Calculated properties

formula & symmetry & functional & result \\
\hline
InSb & Cmcm & GGA-PBEsol & unit cell volume (Z = 12) 648.8 Å³ \\
V2Mo2SSe7 & P3m1 & rev-vdW-DF2 & unit cell volume 238.8 Å³; number of formula units Z 1 \\
TaVSi2Sb2 & P4mm & HSE & unit cell volume 102.0 Å³; number of formula units Z 1 \\
CaPbTc2O6 & Pmn2_1 & r²SCAN & unit cell volume 243.2 Å³; number of atoms in the cell 20 \\
Mn4GaAlO7 & P63/mmc & PBE+U & unit cell volume 323.2 Å³; number of atoms in the cell 26 \\
HfNbGe & I4/mmm & r²SCAN & unit cell volume 218.8 Å³; number of formula units Z 4 \\
GdGa2Sb & P4/mmm & GGA-PBEsol & unit cell volume 85.39 Å³; number of formula units Z 1; volume per atom 21.35 Å³ \\
Sc2ZrInN & P4/mmm & HSE & unit cell volume (5 atoms) 88.64 Å³ \\
NbMoN2 & P-3m1 & MACE-MPA-0 (machine-learned potential) & unit cell volume (4 atoms) 41.83 Å³; volume per atom 10.46 Å³ \\
Cs2TlIrF6 & Fm-3m & r²SCAN & unit cell volume (40 atoms) 800.4 Å³; volume per atom 20.01 Å³ \\
KTiTaO5 & Pnma & r²SCAN & unit cell volume 452.8 Å³; number of atoms in the cell 32 \\
In2PSb & P3m1 & PET-OMAD-S (machine-learned potential) & unit cell volume 119.1 Å³; number of formula units Z 1 \\
BaAg2TiF8 & P2/m & r²SCAN & unit cell volume (12 atoms) 188.6 Å³; volume per atom 15.71 Å³ \\
GeSn8C & R3m & GGA-PBEsol & unit cell volume (hexagonal axes, Z = 3) 890.9 Å³ \\
In2BP2As & I-4m2 & vdW-DF-C09 & unit cell volume (12 atoms) 255.8 Å³ \\
Cs2TiCl6 & Fm-3m & PET-MAD-S 1.6 (machine-learned potential) & unit cell volume 1094 Å³; number of formula units Z 4; volume per atom 30.39 Å³ \\
KI2 & C2/m & BLYP & unit cell volume 715.0 Å³; number of atoms in the cell 12 \\
Xe & Fm-3m & PET-MAD-S 1.6+D3(BJ) (machine-learned potential) & unit cell volume (4 atoms) 235.9 Å³; volume per atom 58.97 Å³ \\
ErFe4B4 & P4_2/nmc & GGA-PBE & unit cell volume (Z = 2) 174.1 Å³ \\
Cs4CdZnSn2 & C2/m & MACE-MPA-0 (machine-learned potential) & unit cell volume 724.6 Å³; number of formula units Z 2 \\
ScZrBr4F2 & Cmmm & r²SCAN+rVV10 & unit cell volume (Z = 4) 797.4 Å³ \\
Ba2MnMoO6 & R-3m & r²SCAN+U & unit cell volume (hexagonal axes, 60 atoms) 856.8 Å³ \\
Mn6Fe7 & I4/mmm & r²SCAN & unit cell volume 329.2 Å³; number of atoms in the cell 26 \\
NiRhBi & Pnma & r²SCAN & unit cell volume (Z = 4) 197.9 Å³ \\
ordered Sn0.5Ge0.5S & R3m & rev-vdW-DF2 & unit cell volume (hexagonal axes, 12 atoms) 278.0 Å³ \\
inverse Heusler Cr2CoAl & - & MACE-MPA-0 (machine-learned potential) & unit cell volume (16 atoms) 190.4 Å³ \\
PdRuF6 & R-3 & GGA-PBEsol & unit cell volume (hexagonal axes) 307.6 Å³; number of atoms in the cell 24 \\
GaSc2B2P4N & Imm2 & GGA-PBEsol & unit cell volume 313.1 Å³; number of formula units Z 2; volume per atom 15.65 Å³ \\
Tl2TbHoSe4 & P2/m & r²SCAN+rVV10 & unit cell volume (Z = 1) 227.0 Å³ \\
SrLaGe4 & I-4m2 & r²SCAN & unit cell volume (Z = 2) 296.6 Å³ \\
TiGe & P6_3/mmc & r²SCAN & unit cell volume 85.63 Å³; number of atoms in the cell 4 \\
defect chalcopyrite HgGa2S4 & - & revTPSS & unit cell volume (14 atoms) 321.3 Å³ \\